Calculations on a random mixed crystal of CuAl(Te$_{0.75}$S$_{0.25}$)$_{2}$ [No. 122] with r²SCAN+rVV10 yield a mixing energy per atom (ΔE$_{mix}$) of 41.0 meV per atom, a solid-solution interaction parameter W of 0.438 eV per shared site, a volumetric mass density of 5.02 g cm⁻³ and a departure of the cell volume from Vegard's law (positive if larger) of 0.1 %.

With PET-MAD-S 1.6 (machine-learned potential), we obtain for ordered HfGa$_{0.5}$Al$_{1.5}$ [No. 166] a formation energy per atom of -0.5 eV atom⁻¹.